- NO3Ti3 (#221): r2SCAN+rVV10 magnetic moment 0.00 Bohr magnetons per atom
- B2Ru3Zr (#191): r2SCAN worst-axis ρ0λ 11.8 ×10⁻¹⁶ Ω m²
- ordered zincblende As2GaIn, calcium interstitial migration, charge state +2: RPA+ on HSE06's orbitals (remark: The program warned of gap_may_close) E_mig (within the (0 0 1) plane) 1.26 eV
- Mn2PdTi3 (#123): r2SCAN plasma frequency 3.13 eV, √⟨v_F²⟩ 4.72 ×10⁵ m/s, ρ·λ 25.1 ×10⁻¹⁶ Ω m², smallest principal plasma frequency 2.59 eV, max. plasma freq. 3.37 eV, electrical resistivity times electron mean free path (ρ·λ) for transport along the best axis 22.6 ×10⁻¹⁶ Ω m²
- K4ZnGa12P10 (I-43m), temperature: 600, bands: hse06, carriers: electrons, doping: 19: r2SCAN's bands fitted to HSE06's (with spin-orbit coupling) HSE06+SOC band gap of the bands used 1.53 eV
- BaMg2Si2O7 (C2/c), electrons: HSE06 + spin-orbit coupling thermoelectric power at 300 K and a carrier density of 1e+18 cm⁻³ -384 μV/K, thermoelectric power at 300 K and a carrier density of 1e+19 cm⁻³ -195 μV/K, thermoelectric power at 300 K and a carrier density of 1e+20 cm⁻³ -60 μV/K
- a-Al-B-Y-O (cation ratio Al:B:Y = 56:22:22): r2SCAN (remark: a learned potential made the glass) total dielectric constant (electronic + ionic) 9.898
- KAu3Te2 (P-3m1): r2SCAN+rVV10 E_above_hull 77 meV per atom, atomization energy per atom 3.21 eV per atom, density 7.86 g/cm3, formation enthalpy with spin-orbit coupling -0.291 eV per atom